According to r²SCAN, Ge₂Rh₃Zn₂ [R3̄m, No. 166] has a color coordinate L* of 79, an a* (CIELAB colour) of -2, a colour coordinate b* of 12 and a C* of 12.
According to r²SCAN, AuCaMg₄ [Pmma, No. 51] has a color coordinate L* of 90, an a* (CIELAB colour) of 0.00, a colour coordinate b* of -2 and a C* of 2.
According to r²SCAN, Cu₅La₂Ni [Cmcm, No. 63] has a color coordinate L* of 80, an a* (CIELAB colour) of 3, a colour coordinate b* of 3 and a C* of 4.
According to r²SCAN, B₂CaRhRu [I4̄m2, No. 119] has a color coordinate L* of 69, an a* (CIELAB colour) of -5, a colour coordinate b* of 11 and a C* of 12.
At the r²SCAN level, Ge₇La₃Pd₂ [P2/m, No. 10] shows a color coordinate L* of 80, an a* (CIELAB colour) of 1, a colour coordinate b* of 3 and a C* of 4.
According to r²SCAN, Sc3Cu4Si4 [Immm] has a color coordinate L* of 76, an a* (CIELAB colour) of -1, a colour coordinate b* of 2 and a C* of 2.
At the r²SCAN level, Ir₅PtTi₂ [Pbam, No. 55] shows a color coordinate L* of 83, an a* (CIELAB colour) of 0.00, a colour coordinate b* of -3 and a C* of 3.
At the r2SCAN+rVV10 level, La6Ge2PTe3 [C2/m] shows a color coordinate L* of 62, an a* (CIELAB colour) of -3, a colour coordinate b* of -5 and a C* of 5.
According to r²SCAN, Ir₃VW [P1̄, No. 2] has a color coordinate L* of 83, an a* (CIELAB colour) of 0.00, a colour coordinate b* of 1 and a C* of 1.
At the r²SCAN level, Al₂Ga₅La₅ [C2/m, No. 12] shows a color coordinate L* of 78, an a* (CIELAB colour) of 2, a colour coordinate b* of 2 and a C* of 3.
According to r²SCAN, ScZrCo2 [P4/mmm] has a color coordinate L* of 74, an a* (CIELAB colour) of 0.00, a colour coordinate b* of -4 and a C* of 4.
According to r²SCAN, Ca₂MgRh₂Sn₃ [Cm, No. 8] has a color coordinate L* of 74, an a* (CIELAB colour) of 0.00, a colour coordinate b* of 3 and a C* of 3.
At the r²SCAN level, LaPt₄Sn₃Sr₂ [P4̄m2, No. 115] shows a color coordinate L* of 76, an a* (CIELAB colour) of 2, a colour coordinate b* of 7 and a C* of 7.
At the r²SCAN level, As₂LaNiPd [P4/nmm, No. 129] shows a color coordinate L* of 71, an a* (CIELAB colour) of 2, a colour coordinate b* of 0.00 and a C* of 2.
According to r²SCAN, CaCuSb₂ [P4/nmm, No. 129] has a color coordinate L* of 73, an a* (CIELAB colour) of 10, a colour coordinate b* of 26 and a C* of 28.
According to r²SCAN, CaY2Au6 [P6/mmm] has a color coordinate L* of 81, an a* (CIELAB colour) of -5, a colour coordinate b* of 16 and a C* of 17.
At the r²SCAN level, Y4Au2Zn [R-3m] shows a color coordinate L* of 72, an a* (CIELAB colour) of 4, a colour coordinate b* of 13 and a C* of 13.
According to r²SCAN, AlGa₆ [P4/nbm, No. 125] has a color coordinate L* of 94, an a* (CIELAB colour) of 0.00, a colour coordinate b* of 0.00 and a C* of 0.00.
According to r²SCAN, AlCu₅ [Cmmm, No. 65] has a color coordinate L* of 86, an a* (CIELAB colour) of 6, a colour coordinate b* of 26 and a C* of 26.
At the r²SCAN level, Mg₅Ni₂Y [Immm, No. 71] shows a color coordinate L* of 85, an a* (CIELAB colour) of 0.00, a colour coordinate b* of -3 and a C* of 3.
At the r²SCAN level, Ba2Cu3Si5 [Ibam] shows a color coordinate L* of 76, an a* (CIELAB colour) of -1, a colour coordinate b* of 1 and a C* of 1.
According to r²SCAN, CScTeY [P6̄m2, No. 187] has a color coordinate L* of 68, an a* (CIELAB colour) of -3, a colour coordinate b* of 13 and a C* of 13.
At the r²SCAN level, Cu₄Pt₃Zn [Immm, No. 71] shows a color coordinate L* of 85, an a* (CIELAB colour) of 0.00, a colour coordinate b* of 4 and a C* of 4.
According to r²SCAN, Ti3RhIr2Ga3 [P-62m] has a color coordinate L* of 80, an a* (CIELAB colour) of -2, a colour coordinate b* of 4 and a C* of 4.